Calculated properties

DFT-PBEsol gives Na4IF3 (space group Pm-3m) a unit cell volume of 158.4 Å³ and a number of atoms in the cell of 8.
PBE+D3(BJ) predicts that triclinic arsenic(III) sulfide (As2S3) (space group No. 2) has a cell volume of 472.4 Å³ and a number of atoms in the cell of 20.
BEEF-vdW gives MgZn2-type GdRu2 a unit cell volume (12 atoms) of 220.3 Å³ and a volume per atom of 18.36 Å³.
DFT-r2SCAN gives tetragonal Co2FeMn (space group No. 123) a unit cell volume (Z = 1) of 46.16 Å³.